Q: What does r²SCAN with HSE06's shift give for a-Ge0.28As0.27Te0.26S0.19 (remark: a learned potential made the glass; this method failed a lab check: Tauc gap, between like materials)?
A: The computed band gap energy by the Tauc method is 0.761 eV.

Q: What does r²SCAN+rVV10 give for C5H9N3O [P2_1/c]?
A: The N 2p orbital occupancy per atom is 3.6 and the DOS-weighted average of E − E_VBM over occupied N 2p states is -5.12 eV.

Q: What does DFT (r2SCAN) give for the (100) face of SrTi(PO4)2 [C2/c] (terminated by half a layer of Sr over O, from the bulk band edges)?
A: The valence band maximum below the vacuum level is 4.88 eV.

Q: What does DFT (r2SCAN) give for K3CeAc3O8 [R-3m]?
A: The splitting of the top two valence bands is 0.00 eV.

Task: estimate the r²SCAN+rVV10 with HSE06 band edges result for the 2D heterostructure PtSeTe/PtSe2 (remark: this method failed a lab check: barrier for holes).
Answer: valence band discontinuity ΔE_v (positive if higher in PtSe2) -0.853 eV

Task: estimate the DFT (r2SCAN) result for NbCo4Au [F-43m].
Answer: absorption cross section per particle volume (C_abs/V) for a small sphere immersed in water, 400 to 700 nm 12 μm²/μm³ and absorption cross section per particle volume (C_abs/V) for a small sphere immersed in water, 700 to 1350 nm 3.7 μm²/μm³

Q: What does r²SCAN+rVV10 give for C9H14CuF3O3S [P-1]?
A: The elastic modulus c45 is 1.0 GPa, the elastic modulus c46 is 1.0 GPa and the elastic modulus c56 is 0.5 GPa.

Q: What does DFT (r2SCAN) give for CuInTiSe2S [Cmcm]?
A: The formation energy is -0.85 eV per atom.

Q: What does r²SCAN+rVV10 give for RaIrCl6 [C2/c]?
A: The Ir–Cl nearest-neighbor distance is 2.30 Å and the Ra–Cl nearest-neighbor distance is 3.27 Å.

Task: estimate the DFT (r2SCAN) result for intermetallic TaNiGa [Cmcm].
Answer: cell volume per atom 13.8 Å^3/atom

Q: What does DFT (r2SCAN) give for intermetallic Co5Au2Al6 [P4/mmm] (remark: the magnetic order is undecided)?
A: The largest atomic magnetic moment is 0.75 μB, the volume magnetization μ_0M is 0.00 T and the magnitude of the spin polarization at the Fermi level is 0.00 %.

Q: What does hybrid DFT (HSE06) give for a vacancy of O next to a vacancy of Ti in rutile TiO2 [P42/mnm] (remark: sensitive to the host's soft mode; shallow levels aren't counted)?
A: The lower limit of the stable charge-state range is -2 e.

Q: What does DFT (r2SCAN) give for the (10-10) face of intermetallic Sc3Ni2Zn3 [P-62m] (terminated by ScZn over Zn)?
A: The E_vac − E_F is 3.40 eV.

Task: estimate the r²SCAN+D3(BJ)-ATM result for Cs2CdCl2Br2 [I4/mmm].
Answer: static k value 6.8

Q: What does r²SCAN+SOC give for intermetallic ZrCu2Ni2Ga [Imm2] (-1% (001) biaxial strain)?
A: The density of states N(E) averaged over approximately E_F ± 0.2 eV is 0.690 states/eV per atom.

Q: What does DFT (r2SCAN) give for AcCuO3 [Pm-3m]?
A: The reflectance at 450 nm is 33 %, the reflectance at 550 nm is 38 %, the reflectance at 633 nm is 50 % and the reflectance at 650 nm is 52 %.

Task: estimate the r²SCAN+rVV10 result for Ga2SbTe4 [P4/nnc].
Answer: Ga–Te nearest-neighbor distance 2.63 Å and distance between nearest antimony atoms 3.06 Å

Task: estimate the N12-SX result for Li3NiO2 [P42/mnm].
Answer: net spin moment 0.17 μB per atom

Task: estimate the DFT (r2SCAN) result for intermetallic VFeCoIr [Pmmm].
Answer: principal component of the electric field gradient at the vanadium site -1.35 ×10²¹ V/m², V quadrupolar asymmetry parameter η_Q 0.58, size of the V NMR quadrupolar coupling C_Q 1.69 MHz, highest-frequency V NQR line 0.350 MHz, principal component of the electric field gradient at the iron site -1.67 ×10²¹ V/m² and Fe quadrupolar asymmetry parameter η_Q 0.44

Task: estimate the DFT (r2SCAN) result for the (100) surface of Pd7Se4 [P21212] (ending in Pd over Se).
Answer: azimuthally averaged tensile surface stress 0.7 N/m

Q: What does DFT (r2SCAN) give for intermetallic Zr3Co3Zn [Cmcm]?
A: The Zr 4d orbital occupancy per atom is 3.2, the mean energy of the filled zirconium 4d states measured from the Fermi level is -2.20 eV, the Co 3d orbital occupancy per atom is 8.0, the mean energy of the filled cobalt 3d states measured from the Fermi level is -1.83 eV, the Zn 3d orbital occupancy per atom is 9.9 and the mean energy of the filled zinc 3d states measured from the Fermi level is -7.31 eV.

Task: estimate the DFT (r2SCAN) result for Sc3Ru4Al [Pmmm].
Answer: N(E_F) 0.79 per eV per atom

Task: estimate the DFT (r2SCAN) result for intermetallic Y2Co15Cu2 [R-3m].
Answer: yttrium 4d density of states at the Fermi energy per eV per yttrium atom 0.41, cobalt 3d density of states at the Fermi energy per eV per cobalt atom 0.67 and copper 3d density of states at the Fermi energy per eV per copper atom 0.088

Q: What does DFT (r2SCAN) give for LiCaZnSiC6 [P-3m1]?
A: The rigidity modulus is 72 GPa and the elastic modulus is 176 GPa.